Simulation summary

| compound | space group | functional | result |
|---|---|---|---|
| AgGaSSe | Amm2 | PBE+D3(BJ) | volume of the conventional unit cell (Z = 2) 161.3 Å³ |
| Nb₂N | P6₃/mmc | SevenNet-0 (machine-learned potential) | volume of the conventional unit cell (Z = 2) 83.69 Å³; volume per atom 13.95 Å³ |
| FeCo4Ga3 | P4/mmm | r²SCAN | volume of the conventional unit cell 92.67 Å³; number of formula units Z 1 |
| C18H10F6 | P-1 | r²SCAN+D3(BJ) | volume of the conventional unit cell 338.4 Å³; number of formula units Z 1; volume per atom 9.954 Å³ |
| LuAgPb | F-43m | r²SCAN | volume of the conventional unit cell 302.4 Å³; number of formula units Z 4 |
| MgAl | P2/m | GGA-PBEsol | volume of the conventional unit cell (Z = 3) 115.6 Å³ |
| Pb4ZnSSe4 | R3m | MACE-MPA-0 (machine-learned potential) | volume of the conventional unit cell (hexagonal axes) 1053 Å³; number of formula units Z 3 |
| Pb₂Si₃Ge₃ | Cm | GGA-PBEsol | volume of the conventional unit cell 407.3 Å³; number of formula units Z 2 |
| YGaIrO6 | P-31c | r²SCAN | volume of the conventional unit cell (18 atoms) 218.5 Å³ |
| Y₃Rh₂ZnSn₃ | P-62m | r²SCAN | volume of the conventional unit cell 193.6 Å³; number of atoms in the cell 9 |
| zinc-blende ZnTe | - | GGA-PBEsol | volume of the conventional unit cell 223.3 Å³; number of formula units Z 4; volume per atom 27.91 Å³ |
| CaIn2S4 | Imma | r²SCAN | volume of the conventional unit cell (28 atoms) 677.6 Å³ |